Cs<sub>2</sub>Cd<sub>5</sub>Te<sub>6</sub> (#115) was studied in r2SCAN+rVV10, where its volume of the conventional unit cell equals 497.5 Å³, its number of atoms in the cell equals 13 and its volume per atom equals 38.27 Å³.